compound; space group; system; functional; remark; result; measured
non-crystalline silicon calcium oxynitride (Si0.58Ca0.42O1.189N0.261); -; -; r2SCAN+rVV10; a learned potential made the glass; "lattice vibrational entropy at 300 K 1.94 k_B per atom; zero-point energy 89.1 meV/atom"; -
NiPtO4; I41md, No. 109; -; r2SCAN+U; -; "E_above_hull 36 meV/atom; electronic density of states at the Fermi level N(EF) 0.37 per eV per atom; bare Sommerfeld coefficient 5.16 mJ/(mol K²); calculated density 8.64 g/cm3; ΔHf (incl. SOC) -0.761 eV per atom"; -
Ni3CuAl3; R3m, No. 160; (11-20)-oriented surface, 5.3 Å film; PBEsol+DMFT; -; coefficient of the T-linear term in the electronic heat capacity 35.133 mJ/(mol K²); -
Na4Mn3TiS8; R-3m, No. 166; -; DFT-r2SCAN; -; "E_above_hull 14 meV/atom; cohesion energy 3.91 eV per atom; electronic density of states at the Fermi level N(EF) 0.24 per eV per atom; bare Sommerfeld coefficient 9.0 mJ/(mol K²); calculated density 3.13 g/cm3"; -
Ni2Pd8Al; C2/m; -; DFT-r2SCAN; -; "E_above_hull 39 meV/atom; cohesion energy 4.38 eV per atom; electronic density of states at the Fermi level N(EF) 0.75 per eV per atom; bare Sommerfeld coefficient 19.6 mJ/(mol K²); calculated density 10.62 g/cm3"; -
Li5Zn2Ni3In5O15; Cm; -; harmonic phonons (r2SCAN, with PBEsol+U's Born charges); -; "lattice vibrational entropy (r2SCAN, T = 298 K) 615 J/(mol K); harmonic phonon specific heat Cph at 298 K using the r2SCAN functional 606 J/(mol K); max. phonon frequency at q = 0 (r2SCAN, without NAC) 629 cm^-1; wavenumber of the largest imaginary mode at the r²SCAN level (written as negative, 0 if absent) 0 cm^-1; frequency of the lowest-lying optic mode at the Brillouin-zone centre (r²SCAN, imaginary taken as negative) 55 cm^-1; ⟨ωph⟩ (r2SCAN) 316 cm^-1"; -
La2ScPt4Sn3; P-4m2; -; DFT-r2SCAN; -; "E_above_hull 73 meV/atom; cohesion energy 5.48 eV per atom; electronic density of states at the Fermi level N(EF) 0.76 per eV per atom; bare Sommerfeld coefficient 18.0 mJ/(mol K²); calculated density 10.64 g/cm3; ΔHf (incl. SOC) -1.025 eV per atom"; -
Na3SbS3; P213, No. 198; -; DFT-r2SCAN; -; "vibrational contribution to the entropy at 50 K 32.2 J/(mol K); vibrational contribution to the entropy at 100 K 94.5 J/(mol K); vibrational contribution to the entropy at 200 K 190.4 J/(mol K); vibrational contribution to the entropy at 298 K 254.1 J/(mol K); vibrational contribution to the entropy at 600 K 372.4 J/(mol K); vibrational contribution to the entropy at 1000 K 460.6 J/(mol K)"; -
ordered Mg1.5Zn3.5Au2; C2/m, No. 12; -; DFT-r2SCAN; -; "E_above_hull 24 meV/atom; cohesion energy 2.38 eV per atom; electronic density of states at the Fermi level N(EF) 0.23 per eV per atom; bare Sommerfeld coefficient 3.85 mJ/(mol K²); calculated density 9.56 g/cm3; ΔHf (incl. SOC) -0.309 eV per atom"; -
Ir2CoNi; C2/m; -; PBEsol+DMFT; -; coefficient of the T-linear term in the electronic heat capacity 33.404 mJ/(mol K²); -
C6H12N6O10Zn; P-1, No. 2; -; r2SCAN+rVV10; -; "vibrational contribution to the entropy at 50 K 42 J/(mol K); vibrational contribution to the entropy at 100 K 136 J/(mol K); vibrational contribution to the entropy at 200 K 308 J/(mol K); vibrational contribution to the entropy at 298 K 452 J/(mol K); vibrational contribution to the entropy at 600 K 802 J/(mol K); vibrational contribution to the entropy at 1000 K 1138 J/(mol K)"; -
MnIr3; P4/mmm, No. 123; +0.75% biaxial strain in the (110) plane; PBEsol+DMFT; not the ground state; coefficient of the T-linear term in the electronic heat capacity 25.896 mJ/(mol K²); -
TiMo5AlAg; Pmm2, No. 25; -; PBEsol+DMFT; -; coefficient of the T-linear term in the electronic heat capacity 19.920 mJ/(mol K²); -
Nb6VAl; Pm-3, No. 200; -; PBEsol+DMFT; -; coefficient of the T-linear term in the electronic heat capacity 22.528 mJ/(mol K²); -
inverse perovskite Sc3AlN; -; -; r2SCAN, harmonic, at constant volume; -; harmonic phonon specific heat Cph at 298 K using the r2SCAN functional 106.0 J/(mol K); -
Na2US3; C2/m; -; DFT-r2SCAN; -; "E_above_hull 0.0 meV/atom; cohesion energy 4.47 eV per atom; electronic density of states at the Fermi level N(EF) 0.16 per eV per atom; bare Sommerfeld coefficient 2.22 mJ/(mol K²); calculated density 4.54 g/cm3; ΔHf (incl. SOC) -1.723 eV per atom"; -
Rb2NaRhCl6; P-3m1, No. 164; -; r2SCAN+rVV10; -; "vibrational contribution to the entropy at 50 K 61 J/(mol K); vibrational contribution to the entropy at 100 K 148 J/(mol K); vibrational contribution to the entropy at 200 K 283 J/(mol K); vibrational contribution to the entropy at 298 K 374 J/(mol K); vibrational contribution to the entropy at 600 K 542 J/(mol K); vibrational contribution to the entropy at 1000 K 668 J/(mol K)"; -
YTa3C4; Cmmm; -; DFT-r2SCAN; -; "E_above_hull 35 meV/atom; cohesion energy 7.94 eV per atom; electronic density of states at the Fermi level N(EF) 0.27 per eV per atom; bare Sommerfeld coefficient 5.20 mJ/(mol K²); calculated density 11.74 g/cm3; ΔHf (incl. SOC) -0.632 eV per atom"; -
AgScSeS; Cm, No. 8; -; DFT-r2SCAN; -; "heat capacity Cv at 50 K 35.2 J/(mol K); heat capacity Cv at 100 K 66.0 J/(mol K); heat capacity Cv at 200 K 88.0 J/(mol K); heat capacity Cv at 298 K 94.0 J/(mol K); heat capacity Cv at 600 K 98.4 J/(mol K); heat capacity Cv at 1000 K 99.2 J/(mol K)"; -
Ti4Ru3Pt; Pmmm, No. 47; -; DFT-r2SCAN; -; "E_above_hull 67 meV/atom; cohesion energy 6.23 eV per atom; electronic density of states at the Fermi level N(EF) 0.81 per eV per atom; bare Sommerfeld coefficient 15.28 mJ/(mol K²); calculated density 9.74 g/cm3; ΔHf (incl. SOC) -0.812 eV per atom"; -
YPtGe; Imm2; -; DFT-r2SCAN; -; "E_above_hull 0.0 meV/atom; cohesion energy 5.80 eV per atom; electronic density of states at the Fermi level N(EF) 0.30 per eV per atom; bare Sommerfeld coefficient 2.16 mJ/(mol K²); calculated density 10.17 g/cm3; ΔHf (incl. SOC) -1.223 eV per atom"; -
V2CGe MAX phase; -; -; PBEsol+DMFT; -; coefficient of the T-linear term in the electronic heat capacity 8.116 mJ/(mol K²); Sommerfeld coefficient 19 mJ/(mol K²) (MAX phase, low-temperature heat capacity)
TiVSn; I4/mmm, No. 139; -; DFT-r2SCAN; -; "E_above_hull 110 meV/atom; cohesion energy 4.43 eV per atom; electronic density of states at the Fermi level N(EF) 0.50 per eV per atom; bare Sommerfeld coefficient 3.54 mJ/(mol K²); calculated density 6.64 g/cm3; ΔHf (incl. SOC) -0.227 eV per atom"; -
Y2Cu2Ga3; C2/m, No. 12; -; DFT-r2SCAN; -; "E_above_hull 75 meV/atom; cohesion energy 4.02 eV per atom; electronic density of states at the Fermi level N(EF) 0.39 per eV per atom; bare Sommerfeld coefficient 6.51 mJ/(mol K²); calculated density 6.73 g/cm3"; -